Calculated properties

Within r²SCAN+rVV10 and r²SCAN, anti-Ruddlesden–Popper Bi₂Ca₄O is found to have an electron Frohlich coupling of 0.947, an electron polaron binding of 24 meV, an electron polaron mass of 0.28 m_e, a hole Frohlich coupling of 0.980, a hole polaron binding of 25 meV and a hole polaron mass of 0.35 m_e. Within r²SCAN+rVV10, Cs₂S₄SiZn [Fddd, #70] is found to have a distance to the next valence band of 0.03 eV. Within r²SCAN+SOC, Nb₃Sb₂Te₅ [I-43m, #217] (remark: The undoped crystal's own electrons and holes change the coefficient by 10 μV/K or more up to 10¹⁹ per cm³ at 900 K, and the second set's often at heavier doping and lower temperature too. Those values hang on the gap, and on giving electrons and holes the same relaxation time. r2SCAN usually makes a gap too narrow. HSE06 gives these bands a gap of 1.17 eV) is found to have a undoped Seebeck coefficient (600 K) of -46 μV/K and a undoped Seebeck coefficient (900 K) of 70 μV/K. Within r²SCAN+rVV10, AlBF₄S [C2, #5] (spin polarization neglected) is found to have a formation energy of -2.82 eV/atom.